Simulation summary

| formula | symmetry | method | largest on-site spin moment (sphere-integrated) [μB] |
|---|---|---|---|
| Cs2 I5 O1 U1 | I4mm, No. 107 | r2SCAN+U | 0.83 |
| Gd1 O1 Si1 | R-3m, No. 166 | r2SCAN meta-GGA | 6.84 |
| Na₂Cm(CO₃)(PO₄) | P2₁/m, No. 11 | r2SCAN meta-GGA | 6.41 |
| Ce1 Cs1 Po2 | R-3m, No. 166 | r2SCAN+rVV10 | 1.06 |